Calculations on Si substituting for Zr in monoclinic ZrO2 in P21/c (1 in 8) with PBE (remark: doubtful) yield a substitution energy of 3.95 eV.
Calculations on I substituting for S in 1T-HfS2 in P-3m1 (under -3% of biaxial strain in the (0001) plane, 1 in 18) with PBE (remark: doubtful: it includes the strain energy of another functional's geometry) yield a substitution energy of 1.01 eV.
With PBEsol, we obtain for a Fe_W center (site 1 of 2) in ordered W0.75Mo0.25Si2 in Cmmm (sublattice concentration 1/9) (remark: doubtful) a substitution energy of 0.97 eV.
Calculations on a P_Si center (site 3 of 5) in PbSi5C6 in Cm (sublattice concentration 1/10) with PBEsol yield a substitution energy of 1.85 eV.